Calculated properties

compound & symmetry & functional & remark & result \\
\hline
Na$_{2}$LaNdTe$_{4}$ & Cm, No. 8 & r2SCAN & - & conventional cell volume 544.3 Å³; number of atoms in the cell 16; volume per atom 34.02 Å³ \\
In$_{4}$PAsSb$_{2}$ & P3m1, No. 156 & RPBE & - & conventional cell volume 266.2 Å³; number of atoms in the cell 8 \\
carbon disulphide & P4$_{2}$/mnm, No. 136 & vdW-DF-cx & - & conventional cell volume 164.5 Å³; number of atoms in the cell 6; volume per atom 27.42 Å³ \\
Cs$_{2}$LiInCl$_{6}$ & P4/mmm, No. 123 & PET-OMat-S (machine-learned potential) & - & conventional cell volume 306.5 Å³; number of formula units Z 1; volume per atom 30.65 Å³ \\
MnNi$_{5}$ & Cmmm, No. 65 & r2SCAN & - & conventional cell volume (Z = 2) 131.5 Å³; volume per atom 10.96 Å³ \\
C$_{22}$H$_{16}$N$_{2}$O$_{2}$ & P$\bar{1}$, No. 2 & r2SCAN+rVV10 & - & conventional cell volume (Z = 1) 366.2 Å³; volume per atom 8.720 Å³ \\
delafossite silver iron oxide & R$\bar{3}$m, No. 166 & r2SCAN & - & conventional cell volume (hexagonal axes) 148.4 Å³; number of formula units Z 3; volume per atom 12.37 Å³ \\
IrBiSb & P2$_{1}$/c, No. 14 & r2SCAN & - & conventional cell volume (Z = 4) 284.9 Å³ \\
Ge2Te3 & R-3m & r2SCAN+rVV10 & - & conventional cell volume (hexagonal axes, 15 atoms) 414.8 Å³ \\
Sc$_{2}$Cu$_{2}$S$_{2}$TeSe & Cm, No. 8 & HSE06 & - & conventional cell volume (16 atoms) 338.2 Å³ \\
YScInAlN4 & Pm & PET-MAD-S 1.6 (machine-learned potential) & - & conventional cell volume (Z = 2) 186.8 Å³ \\
La$_{3}$Fe$_{2}$B$_{2}$N$_{3}$ & I4/mmm, No. 139 & r2SCAN & - & conventional cell volume (20 atoms) 288.7 Å³ \\
HfWS2Se2 & C2/m & rVV10 & - & conventional cell volume 262.7 Å³; number of formula units Z 2 \\
α-PbO2-type SnO2 & Pbcn & PBEsol & doubtful & conventional cell volume (12 atoms) 143.6 Å³ \\
LiMg$_{2}$Cd$_{2}$AlTe$_{6}$ & C222, No. 21 & HSE06+D3 & - & conventional cell volume 745.4 Å³; number of formula units Z 2; volume per atom 31.06 Å³ \\
ordered MoS$_{0.5}$Se$_{1.5}$ & P$\bar{3}$m1, No. 164 & PBE+D3(BJ) & - & conventional cell volume 229.2 Å³; number of atoms in the cell 12 \\
MgZn$_{2}$S$_{3}$ & R3m, No. 160 & PET-OMat-S+D3(BJ) (machine-learned potential) & - & conventional cell volume (hexagonal axes) 367.0 Å³; number of atoms in the cell 18 \\
CsPbTeF$_{7}$ & Pmn2$_{1}$, No. 31 & r2SCAN & - & conventional cell volume 387.2 Å³; number of formula units Z 2; volume per atom 19.36 Å³ \\
Co$_{2}$ZrGe$_{2}$ & I4/mmm, No. 139 & PBEsol & - & conventional cell volume (Z = 2) 142.4 Å³ \\
Ba$_{2}$InSbP & P2$_{1}$/m, No. 11 & r2SCAN & - & conventional cell volume 364.2 Å³; number of formula units Z 2; volume per atom 36.42 Å³ \\
MnPdF$_{4}$ & P2$_{1}$/c, No. 14 & r2SCAN+U & - & conventional cell volume 147.2 Å³; number of atoms in the cell 12 \\
AgNaO & P4/mmm, No. 123 & PBEsol & - & conventional cell volume (Z = 1) 46.41 Å³ \\
HfSe & Cmcm, No. 63 & PBEsol & - & conventional cell volume 149.2 Å³; number of formula units Z 4; volume per atom 18.64 Å³ \\
MgZrRuRh & P$\bar{4}$3m, No. 215 & PBEsol & - & conventional cell volume (16 atoms) 253.6 Å³; volume per atom 15.85 Å³ \\